Simulation summary

HSE predicts that BiNiRhO6 (P42nm) has a max abs(m) in Ni atomic spheres of 1.69 μ_B, a max abs(m) in Rh atomic spheres of 0.92 μ_B and a max abs(m) in O atomic spheres of 0.15 μ_B.

r²SCAN predicts that HfCuAs2 (P4/nmm) has an ε″ (interband, 0.5 eV) of 24, an ε″ (interband, 0.75 eV) of 17, an ε″ (interband, 1 eV) of 25, an ε″ (interband, 1.25 eV) of 30, an ε″ (interband, 1.5 eV) of 26 and an ε″ (interband, 2 eV) of 20.

HSE gives Ru$_4$YSi$_6$ (I$\bar{4}$2m) (-4.5% axial strain in the [110] direction) a calculated E$_g$ of 0.0 eV.

r²SCAN predicts that ordered CaIrIn$_{1.5}$Ga$_{0.5}$ (Cm) has an ε″ (interband, 0.5 eV) of 46, an ε″ (interband, 0.75 eV) of 30, an ε″ (interband, 1 eV) of 27, an ε″ (interband, 1.25 eV) of 22, an ε″ (interband, 1.5 eV) of 17 and an ε″ (interband, 2 eV) of 15.

r2SCAN+U gives MnAgP$_2$O$_7$ (P2$_1$/c) a magnetisation μ$_{0M}$ of 0.36 T.

GGA-PBEsol predicts that ordered Nb$_{0.5}$Ta$_{0.5}$WMo$_2$ (P4/mmm) has a lowest optical phonon frequency at Γ (imaginary shown as negative) of 119.6 cm^-1, a basal-plane ρ$_e$-ph at 300 K of 5.385 μΩ·cm, a c-axis resistivity due to electron-phonon scattering at 300 K of 5.374 μΩ·cm, an e-ph coupling constant of 0.270 and an electron mean free path λ (300 K) of 15.88 nm.

r²SCAN gives ZnRh$_2$ (Cm) a Bader volume averaged over Rh sites of 15.0 Å3 and a Bader volume averaged over Zn sites of 11.0 Å3.

r²SCAN predicts that L12 Mn$_3$Ge (Pm$\bar{3}$m) has a bare conduction-electron plasma energy E$_p$ of 2.09 eV, a first (lowest) plasmon energy of 17.47 eV, a solar energy absorption of an opaque layer of 42 %, a fraction of daylight transmitted by a 10-nm-thick film of 20 % and a mean imaginary dielectric constant ε₂ due to interband transitions at wavelengths of 800 to 2500 nm of 46.